Calculated properties

Task: estimate the r2SCAN+rVV10 result for Fr3GaO3 [C2/m].
Answer: energy above hull 0.0 meV/atom, density 7.62 g/cm³ and formation energy with spin-orbit coupling -1.697 eV/atom